First-principles data

Q: What does r2SCAN give for K$_2$Sr$_2$UO$_6$ (space group C2/m)?
A: The electron density of states mass is 41 m_e, the effective density of conduction states at 300 K is 6.6e+21 per cm³, the distance to the next conduction band is 0.71 eV, the hole mass is 11 m_e, the hole density of states mass is 13 m_e and the effective density of valence states at 300 K is 1.2e+21 per cm³.

Q: What does r2SCAN give for LuAcS$_3$ (space group Cmcm)?
A: The electron density of states mass is 0.51 m_e, the effective density of conduction states at 300 K is 9.1e+18 per cm³, the distance to the next conduction band is 0.78 eV, the hole mass is 0.63 m_e, the hole density of states mass is 0.73 m_e and the effective density of valence states at 300 K is 1.6e+19 per cm³.